formula; symmetry; functional; cell volume (Z = 4) [Å³]
Co3PtPd3Al; C2/c; GGA-PBEsol; 418.9